Calculated properties

| Crystal | Functional | Result |
|---|---|---|
| 6H-Ba3SrTa2O9 | DFT-r2SCAN | volume of the unit cell 495.6 Å³; number of atoms in the cell 30 |
| monoclinic lanthanum dititanate | RPBE | unit cell volume 598.0 Å³; number of formula units Z 4 |